Simulation summary

ZnGeN2 [R3m] was studied in PBEsol, where its unit cell volume (hexagonal axes, 12 atoms) equals 138.6 Å³.